DFT results

When Bi$_{2}$OS$_{2}$ in P4/nmm, tetragonal is calculated with strained cells' levels (r2SCAN, without spin-orbit coupling), the electron deformation potential is 5.2 eV.